Q: What does r2SCAN meta-GGA give for the (011) surface of VSi2 (F222)?
A: The work function Φ is 4.35 eV.
In experiments on VSi2 (P6222), the work function is 3.2 eV (298 K).

Q: What does r2SCAN meta-GGA give for the (10-10) facet of LaPd5 (P6/mmm) (terminated by LaPd over Pd)?
A: The work function Φ is 3.09 eV.

Task: estimate the DFT (PBEsol) result for Pb substituting for Ga (site 4 of 6) in a sheet of Ga3SeS2 (1 in 18) (remark: doubtful).
Answer: work function Φ 4.63 eV

Task: estimate the r2SCAN+rVV10 result for the (10-10) facet of Fe2Co3Ga (P-3m1) (10.3 Å film).
Answer: work function Φ 4.44 eV

Q: What does r2SCAN meta-GGA give for the (112) facet of LaAu4 (I4/mmm)?
A: The work function Φ is 3.87 eV.

Task: estimate the HSE06 hybrid DFT result for the (001) facet of orthorhombic UB2C (12.2 Å film).
Answer: work function Φ 4.54 eV

Q: What does r2SCAN meta-GGA give for the (023) surface of Sc4SbS2 (Cmcm)?
A: The work function Φ is 3.15 eV.

Q: What does r2SCAN meta-GGA give for the (20-1) facet of Sc5TaC4 (C2/m) (terminated by half a layer of Sc over Sc and 2 C)?
A: The work function Φ is 2.96 eV.

Task: estimate the DFT (PBEsol) result for the (111) surface of HoIn (Pm-3m).
Answer: work function Φ 3.74 eV

Q: What does r2SCAN meta-GGA give for the (010) facet of YZrNi2 (Pmn21) (no spin)?
A: The work function Φ is 2.38 eV.

Q: What does r2SCAN meta-GGA give for the (112) facet of TiMoAl6 (P4/mmm)?
A: The work function Φ is 4.36 eV.

Q: What does r2SCAN meta-GGA give for the (11-24) surface of hexagonal MnNiGa (P63/mmc)?
A: The work function Φ is 4.39 eV.